Simulation summary

compound & symmetry & functional & unit cell volume (Z = 2) [Å³] \\
\hline
STeW & P-6m2, No. 187 & PBE+D3(BJ) & 123.2 \\